First-principles data

## Y4Co2Sn5 in C2/m, monoclinic, +0.5% (010) biaxial strain
r²SCAN results
longest distance from Y to its first shell of neighbours: 3.948 Å
strain normal to the (010) plane: -0.390 %

## Y3Ru2Zn4 in C2/m, monoclinic, +3% (001) biaxial strain
r²SCAN results
longest distance from Y to its first shell of neighbours: 3.874 Å
strain normal to the (001) plane: -2.987 %

## SrYScTe4 in P2/m, +2.4% biaxial strain in the (001) plane
HSE results
longest distance from Y to its first shell of neighbours: 3.105 Å
strain normal to the (001) plane: -1.994 %

## Y3GaO6 in Cmc21, orthorhombic, under 10 GPa pressure
r²SCAN results
longest distance from Y to its first shell of neighbours: 2.509 Å
change in volume: -5.704 %